Simulation summary

Compound, Space group, Theory, Energy relative to the rocksalt structure [meV/atom]
PbS, F-43m, r2SCAN+SOC, 257.8